First-principles data

With r²SCAN+rVV10, we obtain for orthorhombic SrNbO3 (101) on fcc copper (100), lattice match 2 a work of separation of 1.74 J/m², a shortest distance across of 2.14 Å and a contact potential of -2.51 eV. With r²SCAN+rVV10, we obtain for I4/mmm Ba4As2O(001) on Pnma InSbS3(001) a work of separation of 0.858 J/m², a shortest distance across of 2.53 Å and an interface dipole of -1.38 eV. Calculations on Pna21 LiB3O5(100) on P42/mnm GeO2(100) with r²SCAN+rVV10 yield a work of separation of 0.883 J/m², a shortest distance across of 1.53 Å and an interface dipole of -0.992 eV.